Computed values

* orthorhombic CdAsP (space group I2_12_12_1, #24): DFT (r2SCAN) rigidity modulus 25.2 GPa, Young's modulus 64.2 GPa, transverse contraction ratio 0.28, ρ 5.06 g/cc, bulk modulus (K) 46.0 GPa, universal anisotropy index A^U 2.1